Computed values

DFT (r2SCAN) predicts that Rb3Y(BO3)2 (P-3m1) has an energy above hull of 0.0 meV/atom, a cohesive energy of 5.64 eV/atom and a density of 3.99 g/cm³.

DFT (r2SCAN) predicts that LaFeBN (P4/nmm) has a reflectance (450 nm) of 40 %, a reflectance (550 nm) of 46 %, a reflectance (633 nm) of 43 % and a reflectance (650 nm) of 41 %.